Task: estimate the r2SCAN+DMFT at 600 K with a fixed double counting result for NiPt (space group Pmma, #51) (double counting: fixed, bands: r2scan, kelvin: 600).
Answer: magnetic-ion contribution to the states at the poorer edge of the DMFT gap (0 if there is no gap or a wide band sets it) 0.00 % and electronic heat capacity coefficient by DMFT 14.8 mJ/(mol K²)
Experimentally, Pt0.5Ni0.5 (alloy, disordered fcc, Fm-3m) has a Sommerfeld coefficient of 12.81 mJ/(mol K²) (polycrystal, disordered, low-temperature specific heat).

Task: estimate the PBEsol+DMFT at 600 K with a fixed double counting result for TiNb2C3 (space group C2/m).
Answer: magnetic-ion contribution to the states at the poorer edge of the DMFT gap (0 if there is no gap or a wide band sets it) 0.00 % and electronic heat capacity coefficient by DMFT 5.178 mJ/(mol K²)